Simulation summary

When delta-MoC is calculated with AM05, the volume of the unit cell (Z = 4) is 81.33 Å³.
We ran r2SCAN on TaMnB3 (Cmcm) and found that its volume of the unit cell (20 atoms) is 178.0 Å³ and its volume per atom is 8.900 Å³.
When Ag3 Au1 In1 Ni6 Sn1 (P3m1) is calculated with HSE06, the volume of the unit cell is 192.3 Å³ and the number of formula units Z is 1.
When La3 Pt1 Rh8 (R-3m) is calculated with r2SCAN, the volume of the unit cell (hexagonal axes) is 655.6 Å³, the number of formula units Z is 3 and the volume per atom is 18.21 Å³.
When Sc2Pd6B (Fm-3m) is calculated with r2SCAN, the volume of the unit cell is 539.3 Å³ and the number of atoms in the cell is 36.
We ran TPSS on In1 Ni1 Pd1 Sc1 (F-43m) and found that its volume of the unit cell is 261.1 Å³ and its number of formula units Z is 4.
When Cu1 W1 (P4/nmm) is calculated with PBEsol, the volume of the unit cell is 55.46 Å³ and the number of atoms in the cell is 4.
When WGa4 (Im-3m) is calculated with r2SCAN, the volume of the unit cell (10 atoms) is 199.6 Å³.
When In2 Ir2 Mg1 Y1 (P-3m1) is calculated with HSE12s, the volume of the unit cell is 117.9 Å³ and the number of formula units Z is 1.
We ran rVV10 on C4H4S2 (P21) and found that its volume of the unit cell (20 atoms) is 275.1 Å³ and its volume per atom is 13.76 Å³.
We ran PBE+D3 on argyrodite (Ag8GeS6) and found that its volume of the unit cell (Z = 4) is 1163 Å³.
We ran r2SCAN on Th5Be4Ga2Si5 (P-6m2) and found that its volume of the unit cell (32 atoms) is 636.8 Å³.